DFT results

Task: estimate the DFT-r2SCAN result for orthorhombic CdAsP in I2<sub>1</sub>2<sub>1</sub>2<sub>1</sub>.
Answer: energy above the ground-state hull 30 meV atom⁻¹, E<sub>coh</sub> 2.59 eV atom⁻¹ and theoretical density 5.06 g/cm³